Calculated properties

According to r2SCAN, Sr2Cu(OH)6 [P21/c] has a mean on site force constant (Sr) of 116 N/m, a mean on site force constant (Cu) of 232 N/m, a mean on site force constant (O) of 337 N/m and a mean on site force constant (H) of 262 N/m.
At the r2SCAN level, tetragonal tricadmium silicate (Cd₃SiO₅) [P4/nmm, No. 129] shows a mean on site force constant (Cd) of 132 N/m, a mean on site force constant (Si) of 712 N/m and a mean on site force constant (O) of 239 N/m.